First-principles data

SrTe3 in P-42_1m
functional: r2SCAN+rVV10
bulk modulus: 33 GPa

Sc6TeO4 in C2/m
functional: MACE-MPA-0 (machine-learned potential)
bulk modulus: 110 GPa

CaNiAl2 in Cmcm
functional: r²SCAN
bulk modulus: 64 GPa

Hf2RuZn in Fm-3m
functional: HSE
bulk modulus: 161 GPa

Cu3TiS4 in I-42m
functional: r²SCAN
bulk modulus: 85 GPa

Mn2Te2Se in R-3m
functional: r2SCAN+rVV10
bulk modulus: 35 GPa

Ca3Pd2Zn9 in Immm
functional: r²SCAN
bulk modulus: 71 GPa

Sc4InGaN2 in P-6m2
functional: r²SCAN
bulk modulus: 113 GPa